Computed values

Experimentally, TlBr (CsCl type, Pm-3m) has a longitudinal speed of sound of 2.133 km/s (single crystal, 293 K, Hill average of single-crystal constants, ultrasonic pulse) and a transverse speed of sound of 1.096 km/s (single crystal, 298 K, Hill average of single-crystal constants, ultrasonic pulse). Experimentally, TlBr (Pm-3m) has a Debye temperature of 115 K (from elastic constants). We ran r²SCAN+rVV10 on rocksalt TlBr in Fm3̄m and found that its Pugh ratio (K/G) is 3.35, its compressional wave velocity is 2.17 km s⁻¹, its speed of sound (transverse waves) is 1.00 km s⁻¹, its average elastic wave velocity vm is 1.13 km s⁻¹, its Debye temperature θD is 102 K and its lower limit of lattice thermal conductivity is 0.21 W/(m K).
We ran r2SCAN on Ca₃YZn₄ in P4/mmm (remark: metallic, and in good metals electrons carry most of the heat) and found that its Pugh ratio (K/G) is 1.46, its compressional wave velocity is 4.44 km s⁻¹, its speed of sound (transverse waves) is 2.65 km s⁻¹, its average elastic wave velocity vm is 2.93 km s⁻¹, its Debye temperature θD is 303 K and its lower limit of lattice thermal conductivity is 0.65 W/(m K).
We ran r2SCAN on MgPd₆Te₂ in P6̄2m (remark: metallic, and in good metals electrons carry most of the heat) and found that its Pugh ratio (K/G) is 5.97, its compressional wave velocity is 3.86 km s⁻¹, its speed of sound (transverse waves) is 1.43 km s⁻¹, its average elastic wave velocity vm is 1.62 km s⁻¹, its Debye temperature θD is 187 K and its lower limit of lattice thermal conductivity is 0.56 W/(m K).
When Sr₅GeSb₂ in Pnma is calculated with r²SCAN+rVV10, the Pugh ratio (K/G) is 1.43, the compressional wave velocity is 3.64 km s⁻¹, the speed of sound (transverse waves) is 2.19 km s⁻¹, the average elastic wave velocity vm is 2.42 km s⁻¹, the Debye temperature θD is 220 K and the lower limit of lattice thermal conductivity is 0.41 W/(m K).
When MgMnF₆ in R3̄ is calculated with r²SCAN+U, the Pugh ratio (K/G) is 0.85, the compressional wave velocity is 4.93 km s⁻¹, the speed of sound (transverse waves) is 3.33 km s⁻¹, the average elastic wave velocity vm is 3.64 km s⁻¹, the Debye temperature θD is 477 K and the lower limit of lattice thermal conductivity is 1.3 W/(m K).
When BaMgPd₂Zn₂ in P3̄m1 is calculated with r2SCAN (remark: metallic, and in good metals electrons carry most of the heat), the Pugh ratio (K/G) is 2.76, the compressional wave velocity is 3.72 km s⁻¹, the speed of sound (transverse waves) is 1.84 km s⁻¹, the average elastic wave velocity vm is 2.06 km s⁻¹, the Debye temperature θD is 221 K and the lower limit of lattice thermal conductivity is 0.53 W/(m K).
When Ta₅GeSi₂ in I4/mcm is calculated with r2SCAN (remark: metallic, and in good metals electrons carry most of the heat), the Pugh ratio (K/G) is 1.63, the compressional wave velocity is 5.53 km s⁻¹, the speed of sound (transverse waves) is 3.21 km s⁻¹, the average elastic wave velocity vm is 3.56 km s⁻¹, the Debye temperature θD is 421 K and the lower limit of lattice thermal conductivity is 1.0 W/(m K).
When HfCrB₄ in Cmmm is calculated with r2SCAN (remark: metallic, and in good metals electrons carry most of the heat), the Pugh ratio (K/G) is 1.14, the compressional wave velocity is 8.07 km s⁻¹, the speed of sound (transverse waves) is 5.13 km s⁻¹, the average elastic wave velocity vm is 5.64 km s⁻¹, the Debye temperature θD is 811 K and the lower limit of lattice thermal conductivity is 2.4 W/(m K).
We ran r2SCAN on ScIr₂ in P6₃/mmc (remark: metallic, and in good metals electrons carry most of the heat) and found that its Pugh ratio (K/G) is 2.83, its compressional wave velocity is 4.94 km s⁻¹, its speed of sound (transverse waves) is 2.42 km s⁻¹, its average elastic wave velocity vm is 2.72 km s⁻¹, its Debye temperature θD is 318 K and its lower limit of lattice thermal conductivity is 0.84 W/(m K).
When Ba₂MgH₆ in P3̄m1 is calculated with r2SCAN, the Pugh ratio (K/G) is 1.22, the compressional wave velocity is 4.59 km s⁻¹, the speed of sound (transverse waves) is 2.87 km s⁻¹, the average elastic wave velocity vm is 3.16 km s⁻¹, the Debye temperature θD is 390 K and the lower limit of lattice thermal conductivity is 0.98 W/(m K).
We ran r²SCAN+U on Sr₄CrNb₃O₁₂ in Im3̄m (remark: metallic, and in good metals electrons carry most of the heat) and found that its Pugh ratio (K/G) is 1.90, its compressional wave velocity is 7.40 km s⁻¹, its speed of sound (transverse waves) is 4.12 km s⁻¹, its average elastic wave velocity vm is 4.58 km s⁻¹, its Debye temperature θD is 584 K and its lower limit of lattice thermal conductivity is 1.6 W/(m K).
When SrPtIn in Pnma is calculated with r2SCAN (remark: metallic, and in good metals electrons carry most of the heat), the Pugh ratio (K/G) is 2.56, the compressional wave velocity is 3.46 km s⁻¹, the speed of sound (transverse waves) is 1.75 km s⁻¹, the average elastic wave velocity vm is 1.96 km s⁻¹, the Debye temperature θD is 201 K and the lower limit of lattice thermal conductivity is 0.46 W/(m K).
When TiAgZn in P4/nmm is calculated with r2SCAN (remark: metallic, and in good metals electrons carry most of the heat), the Pugh ratio (K/G) is 2.78, the compressional wave velocity is 4.61 km s⁻¹, the speed of sound (transverse waves) is 2.27 km s⁻¹, the average elastic wave velocity vm is 2.55 km s⁻¹, the Debye temperature θD is 301 K and the lower limit of lattice thermal conductivity is 0.80 W/(m K).
When SrY2S3 in P-3m1 is calculated with r2SCAN (remark: metallic, and in good metals electrons carry most of the heat), the Pugh ratio (K/G) is 1.76, the compressional wave velocity is 5.67 km s⁻¹, the speed of sound (transverse waves) is 3.23 km s⁻¹, the average elastic wave velocity vm is 3.59 km s⁻¹, the Debye temperature θD is 376 K and the lower limit of lattice thermal conductivity is 0.84 W/(m K).
When Mg₂HfTiN₄ in P2/m is calculated with r2SCAN, the Pugh ratio (K/G) is 1.32, the compressional wave velocity is 7.95 km s⁻¹, the speed of sound (transverse waves) is 4.88 km s⁻¹, the average elastic wave velocity vm is 5.39 km s⁻¹, the Debye temperature θD is 733 K and the lower limit of lattice thermal conductivity is 2.1 W/(m K).
When Hf₃TaC₄ in R3̄m is calculated with r2SCAN (remark: metallic, and in good metals electrons carry most of the heat), the Pugh ratio (K/G) is 1.27, the compressional wave velocity is 6.49 km s⁻¹, the speed of sound (transverse waves) is 4.02 km s⁻¹, the average elastic wave velocity vm is 4.44 km s⁻¹, the Debye temperature θD is 575 K and the lower limit of lattice thermal conductivity is 1.5 W/(m K).